First-principles data

DFT-r2SCAN predicts that tetragonal Ag$_{6}$GeO$_{4}$(SO$_{4}$) [I4$_{1}$/amd] has a volume of the conventional unit cell (64 atoms) of 891.5 Å³.
DFT-r2SCAN gives Cu7In6TiO14 [R-3] a volume of the unit cell (hexagonal axes, 84 atoms) of 1131 Å³.
PBE+D3(BJ) predicts that monoclinic SnSiS$_{2}$Te$_{2}$ [Pm] has a unit-cell volume of 145.2 Å³ and a number of formula units Z of 1.
PET-OMat-S (machine-learned potential) predicts that triclinic TaIr$_{2}$ [P-1] has a conventional cell volume of 93.61 Å³ and a number of atoms in the cell of 6.
r2SCAN+rVV10 gives tetragonal BaBi$_{4}$O$_{6}$Br$_{2}$ [I4/mmm] a unit-cell volume (Z = 2) of 508.3 Å³.
r2SCAN+rVV10 predicts that Ge2H12B2N2 [P21/c] has a cell volume of 338.7 Å³, a number of atoms in the cell of 36 and a volume per atom of 9.407 Å³.
r2SCAN+rVV10 predicts that orthorhombic Li$_{4}$SnSe$_{4}$ [Pnma] has a unit cell volume of 812.2 Å³ and a number of atoms in the cell of 36.
DFT-r2SCAN gives monoclinic RuAsPo [P2$_{1}$/c] a unit cell volume of 254.6 Å³, a number of formula units Z of 4 and a volume per atom of 21.22 Å³.